Computed values

PET-MAD-S 1.6 (machine-learned potential) predicts that Rh₂CuAl (Fm3̄m, no. 225) has a cell volume of 207.6 Å³ and a number of formula units Z of 4.

DFT-r2SCAN predicts that NaSbS (P2₁/m, no. 11) has a cell volume of 172.5 Å³ and a number of atoms in the cell of 6.